RbWMo<sub>2</sub>S<sub>3</sub> [Pm, monoclinic] by PBEsol, harmonic, at constant volume => harmonic heat capacity at 298 K by PBEsol 158.9 J/(mol K)
Ti<sub>2</sub>CN [R-3m, rhombohedral] by PBEsol, harmonic, at constant volume => harmonic heat capacity at 298 K by PBEsol 70.0 J/(mol K)
Na<sub>2</sub>BaAg<sub>2</sub>Se<sub>3</sub> [P-4m2, tetragonal], element: Ba by PBEsol, harmonic, at constant volume => harmonic heat capacity at 298 K by PBEsol 192.8 J/(mol K)
SrMg<sub>5</sub>Sn<sub>3</sub> [P4/mmm, tetragonal], element: Sr by PBEsol, harmonic, at constant volume => harmonic heat capacity at 298 K by PBEsol 214.2 J/(mol K)
AgBiSnSe<sub>3</sub> [P3m1, trigonal], element: Ag by PBEsol, harmonic, at constant volume => harmonic heat capacity at 298 K by PBEsol 147.0 J/(mol K)
HfGe [Fm-3m, cubic], element: Ge by PBEsol, harmonic, at constant volume => harmonic heat capacity at 298 K by PBEsol 47.2 J/(mol K)
Ba<sub>2</sub>PdZrO<sub>6</sub> [Fm-3m, cubic] by PBEsol, harmonic, at constant volume => harmonic heat capacity at 298 K by PBEsol 203 J/(mol K)
BiZnO2Cl [P4mm] by PBEsol, harmonic, at constant volume => harmonic heat capacity at 298 K by PBEsol 108.5 J/(mol K)
TbAgS2 [P-421m] by PBEsol, harmonic, at constant volume => harmonic heat capacity at 298 K by PBEsol 93.6 J/(mol K)
Ca<sub>2</sub>IrH<sub>6</sub> [Fm-3m, cubic], element: H by PBEsol, harmonic, at constant volume => harmonic heat capacity at 298 K by PBEsol 108.0 J/(mol K)
BaSiN<sub>2</sub> [Cmce, orthorhombic] by PBEsol, harmonic, at constant volume => harmonic heat capacity at 298 K by PBEsol 70.4 J/(mol K)
Li<sub>2</sub>RhP<sub>2</sub> [P4/mbm, tetragonal] by PBEsol, harmonic, at constant volume => harmonic heat capacity at 298 K by PBEsol 105.5 J/(mol K)
TaVO<sub>5</sub> [Cmcm, orthorhombic] by PBEsol, harmonic, at constant volume => harmonic heat capacity at 298 K by PBEsol 130.2 J/(mol K)
SrCo<sub>2</sub>Al<sub>9</sub> [P6/mmm, hexagonal], element: Al by PBEsol, harmonic, at constant volume => harmonic heat capacity at 298 K by PBEsol 264 J/(mol K)
Th<sub>2</sub>Au<sub>2</sub>Cd [P4/mbm, tetragonal], element: Au by PBEsol, harmonic, at constant volume => harmonic heat capacity at 298 K by PBEsol 123.0 J/(mol K)
SmCuO<sub>3</sub> [R-3c, rhombohedral] by PBEsol, harmonic, at constant volume => harmonic heat capacity at 298 K by PBEsol 102.0 J/(mol K)
PrAu₂Si₂ [#139] by PBEsol, harmonic, at constant volume => harmonic heat capacity at 298 K by PBEsol 116.0 J/(mol K)
NaAgBi<sub>2</sub>S<sub>4</sub> [C2, monoclinic] by PBEsol, harmonic, at constant volume => harmonic heat capacity at 298 K by PBEsol 191.2 J/(mol K)
BaSmCu2O5 [P4/mmm] by PBEsol, harmonic, at constant volume => harmonic heat capacity at 298 K by PBEsol 191.7 J/(mol K)
ordered K<sub>1.5</sub>Na<sub>0.5</sub>O [Ibam, orthorhombic], element: Na by PBEsol, harmonic, at constant volume => harmonic heat capacity at 298 K by PBEsol 69.9 J/(mol K)
TiSiAs [P4/nmm, tetragonal] by PBEsol, harmonic, at constant volume => harmonic heat capacity at 298 K by PBEsol 66.0 J/(mol K)
RbAu<sub>3</sub>Se<sub>2</sub> [P-3m1, trigonal], element: Rb by PBEsol, harmonic, at constant volume => harmonic heat capacity at 298 K by PBEsol 145.8 J/(mol K)
SnMo<sub>6</sub>S<sub>8</sub> [R-3, rhombohedral] by PBEsol, harmonic, at constant volume => harmonic heat capacity at 298 K by PBEsol 332 J/(mol K)
LaAuSi [P-6m2, hexagonal] by PBEsol, harmonic, at constant volume => harmonic heat capacity at 298 K by PBEsol 71.1 J/(mol K)
CsRbAu<sub>2</sub>I<sub>6</sub> [I-4m2, tetragonal], element: Rb by PBEsol, harmonic, at constant volume => harmonic heat capacity at 298 K by PBEsol 246 J/(mol K)
BaHg<sub>2</sub>Pb<sub>2</sub> [I4/mmm, tetragonal], element: Ba by PBEsol, harmonic, at constant volume => harmonic heat capacity at 298 K by PBEsol 123.5 J/(mol K)
half-Heusler NbIrGe [F-43m], element: Ge by PBEsol, harmonic, at constant volume => harmonic heat capacity at 298 K by PBEsol 69.6 J/(mol K)
V<sub>3</sub>MoP<sub>4</sub> [P-6m2, hexagonal] by PBEsol, harmonic, at constant volume => harmonic heat capacity at 298 K by PBEsol 164.8 J/(mol K)
NaBF<sub>4</sub> [I4<sub>1</sub>/a, tetragonal] by PBEsol, harmonic, at constant volume => harmonic heat capacity at 298 K by PBEsol 108.6 J/(mol K) [experiment: NaBF4 (Cmcm): heat capacity 120.3 J/(mol K) (298 K)]
NbSiSb [P4/nmm], element: Sb by PBEsol, harmonic, at constant volume => harmonic heat capacity at 298 K by PBEsol 67.2 J/(mol K)
Ca(ClO<sub>4</sub>)<sub>2</sub> [I-4, tetragonal] by PBEsol, harmonic, at constant volume => harmonic heat capacity at 298 K by PBEsol 179 J/(mol K)
Au2Be [I4/mmm], element: Au by PBEsol, harmonic, at constant volume => harmonic heat capacity at 298 K by PBEsol 69.3 J/(mol K)